- NaAsSe2 (Cc): at 0 K, r2SCAN+rVV10 largest clamped Pockels coefficient r 20.46 pm/V, largest clamped n³r 461.9 pm/V, clamped n³r over the permittivity along the field in the best direction 39.72 pm/V